Sc3Se4 (C2/m) was studied in DFT (r2SCAN), where its incompressibility equals 58 GPa. Within DFT (PBEsol), tetragonal In₃Cu₁₂Fe (P4/mmm) (+3% [100] uniaxial strain) is found to have a density of electronic states g(E) within roughly 0.4 eV on either side of the Fermi level of 0.440 states/eV per atom, a spin polarisation of the electronic states near the Fermi level of -33.07 %, a maximum site-projected spin moment of 2.620 Bohr magnetons and an axial stress under uniaxial loading (tensile positive) of 1.335 GPa.